{"compound": "KNi₂Se₂", "space_group": "I4/mmm", "method": "revTPSS", "density ρ [g/cm3]": 5.30, "density of states at the Fermi energy [per eV per atom]": 0.53}
{"compound": "Ca₅Si₃", "space_group": "I4/mcm", "method": "DFT-r2SCAN", "density ρ [g/cm3]": 2.20, "energy relative to competing phases [meV/atom]": -4, "cohesive energy of the solid [eV/atom]": 3.62, "density of states at the Fermi energy [per eV per atom]": 0.25, "expt.": "density 2.22 g/cm³ (Cr5B3 type, single crystal, X-ray density)"}
{"compound": "non-crystalline 56ZnO-24SiO₂-20SnO₂ (mol%)", "method": "r2SCAN+rVV10", "remark": "a learned potential made the glass", "density ρ [g/cm3]": 4.973, "E [GPa]": 91.343, "cation coordination number (mean)": 4.512, "mean bond length ⟨d⟩ [Å]": 1.933, "formation energy per atom [eV/atom]": -2.021}
{"compound": "Fe4GaAl3", "space_group": "Pmmm", "method": "DFT-r2SCAN", "density ρ [g/cm3]": 6.08, "energy relative to competing phases [meV/atom]": -4, "cohesive energy of the solid [eV/atom]": 4.26, "density of states at the Fermi energy [per eV per atom]": 0.22}
{"compound": "full-Heusler Li₂TlBi", "method": "DFT-r2SCAN", "density ρ [g/cm3]": 7.75, "cohesive energy of the solid [eV/atom]": 2.30}
{"compound": "ScAu₄In", "space_group": "C2/m", "method": "DFT-r2SCAN", "density ρ [g/cm3]": 14.02, "energy relative to competing phases [meV/atom]": 19, "cohesive energy of the solid [eV/atom]": 3.89, "density of states at the Fermi energy [per eV per atom]": 0.32}
{"compound": "Sr₂PtZn₇", "space_group": "P4̄m2", "method": "DFT-r2SCAN", "density ρ [g/cm3]": 6.94}
{"compound": "Hf₆IrSb₂", "space_group": "P6̄2m", "method": "DFT-r2SCAN", "density ρ [g/cm3]": 13.19, "energy relative to competing phases [meV/atom]": -49, "cohesive energy of the solid [eV/atom]": 6.27, "density of states at the Fermi energy [per eV per atom]": 0.50}
{"compound": "Cu3V4O12", "space_group": "Im-3", "method": "DFT-r2SCAN", "density ρ [g/cm3]": 5.28, "energy relative to competing phases [meV/atom]": 52, "cohesive energy of the solid [eV/atom]": 5.36, "density of states at the Fermi energy [per eV per atom]": 0.22}
{"compound": "non-crystalline 68.9SiO₂-13Al₂O₃-18.1GeO₂ (mol%)", "method": "r2SCAN+rVV10", "remark": "a learned potential made the glass", "density ρ [g/cm3]": 2.626, "E [GPa]": 71.827, "cation coordination number (mean)": 4.019, "mean bond length ⟨d⟩ [Å]": 1.669, "formation energy per atom [eV/atom]": -2.774}
{"compound": "a-Co₈₀Ta₁₅Si₅", "method": "DFT-r2SCAN", "remark": "a learned potential made the glass", "density ρ [g/cm3]": 10.572, "average coordination number Z": 12.58, "mean bond length ⟨d⟩ [Å]": 2.569, "formation energy per atom [eV/atom]": 0.018}
{"compound": "Nb2Ag", "space_group": "P4/nmm", "method": "DFT-r2SCAN", "density ρ [g/cm3]": 9.138, "average distance from each atom to its closest neighbor [Å]": 2.832, "unit cell dimension a [Å]": 3.352, "c-axis lattice parameter [Å]": 9.498, "average nearest-neighbor distance at the 14-coordinate Ag site [Å]": 3.030}